First-principles data

CoCuNiPd$_{2}$ (I4mm), j: 0.4, double counting: fixed, bands: r2scan, kelvin: 600; r²SCAN+DMFT at 600 K with J = 0.4 eV and a fixed double counting; magnetic ions' share of the states at the poorer edge of the gap by DMFT, taken as 0 if there is no gap or a wide band sets it 0.00 %
Cu4Mn3FeIn8O20 (Pmm2), double counting: following, kelvin: 600; PBEsol+DMFT at 600 K; magnetic ions' share of the states at the poorer edge of the gap by DMFT, taken as 0 if there is no gap or a wide band sets it 2 %
Al$_{2}$FePd (Fm$\bar{3}$m), double counting: fixed, bands: pbesol, kelvin: 600; PBEsol+DMFT at 600 K with a fixed double counting; magnetic ions' share of the states at the poorer edge of the gap by DMFT, taken as 0 if there is no gap or a wide band sets it 0.00 %
FeZn (P4/mmm); PBEsol+DMFT at 600 K with a fixed double counting; magnetic ions' share of the states at the poorer edge of the gap by DMFT, taken as 0 if there is no gap or a wide band sets it 0.00 %
Co$_{2}$MnSi (Imm2), double counting: fixed, bands: r2scan, kelvin: 600; r²SCAN+DMFT at 600 K with a fixed double counting; magnetic ions' share of the states at the poorer edge of the gap by DMFT, taken as 0 if there is no gap or a wide band sets it 0.00 %; mean lasting moment of the Mn atoms by DMFT 2.63 μB
Fe$_{7}$ReTi$_{8}$ (Pm$\bar{3}$m), double counting: fixed, bands: r2scan, kelvin: 600; r²SCAN+DMFT at 600 K with a fixed double counting; magnetic ions' share of the states at the poorer edge of the gap by DMFT, taken as 0 if there is no gap or a wide band sets it 0.00 %
CoGeMn$_{2}$ (Imm2); r²SCAN+DMFT at 600 K with a fixed double counting; magnetic ions' share of the states at the poorer edge of the gap by DMFT, taken as 0 if there is no gap or a wide band sets it 0.00 %
orthorhombic CaNbO$_{3}$, double counting: following, bands: pbesol, kelvin: 600; PBEsol+DMFT at 600 K; magnetic ions' share of the states at the poorer edge of the gap by DMFT, taken as 0 if there is no gap or a wide band sets it 0.00 %
GeMn$_{6}$Nb$_{6}$Si$_{3}$Zn$_{2}$ (P$\bar{6}$), double counting: fixed, bands: r2scan, kelvin: 600; r²SCAN+DMFT at 600 K with a fixed double counting; magnetic ions' share of the states at the poorer edge of the gap by DMFT, taken as 0 if there is no gap or a wide band sets it 0.00 %
HfMn$_{4}$Ti (R3m), double counting: fixed, bands: pbesol, kelvin: 600; PBEsol+DMFT at 600 K with a fixed double counting; magnetic ions' share of the states at the poorer edge of the gap by DMFT, taken as 0 if there is no gap or a wide band sets it 0.00 %
K$_{2}$O$_{8}$V$_{3}$ fresnoite; r²SCAN+DMFT at 600 K; magnetic ions' share of the states at the poorer edge of the gap by DMFT, taken as 0 if there is no gap or a wide band sets it 15 %
AgMnPd$_{4}$ (P4/mmm), double counting: fixed, bands: r2scan, kelvin: 600; r²SCAN+DMFT at 600 K with a fixed double counting; magnetic ions' share of the states at the poorer edge of the gap by DMFT, taken as 0 if there is no gap or a wide band sets it 0.00 %; mean lasting moment of the Mn atoms by DMFT 4.15 μB